Calculated properties

RbNaTl2I4 (P2/m) was studied in r2SCAN+rVV10, where its centroid of the occupied I 5p PDOS (E_VBM = 0) equals -1.41 eV.